Computed values

formula, symmetry, functional, elastic tensor component C11 [GPa], elastic tensor component C12 [GPa], elastic tensor component C13 [GPa], elastic tensor component C33 [GPa], elastic tensor component C44 [GPa]
tungsten diselenide, #186, r2SCAN+rVV10, 201, 44.1, 13.6, 40.9, 9.1